With HSE06 hybrid DFT, we obtain for BaZnOS in Cmcm (on the r2SCAN structure) a calculated direct band gap of 3.69 eV.